Crystal & Symmetry & Method & Result \\
\hline
BaNiTeO6 & P312 & r2SCAN+U & 50 K vibrational entropy 15.3 J/(mol K); 100 K vibrational entropy 46.8 J/(mol K); 200 K vibrational entropy 111.6 J/(mol K); 298 K vibrational entropy 169.2 J/(mol K); 600 K vibrational entropy 299.7 J/(mol K); 1000 K vibrational entropy 408.6 J/(mol K) \\
In$_2$Au$_3$Sb & Immm & r²SCAN & energy above the ground-state hull 54 meV atom⁻¹; cohesive energy of the solid 3.09 eV/atom; DOS at E$_F$ 0.38 per eV per atom; band-structure Sommerfeld coefficient γ$_{band}$ 5.34 mJ/(mol K²); density ρ 11.34 g/cc; DFT+SOC formation energy -0.146 eV/atom \\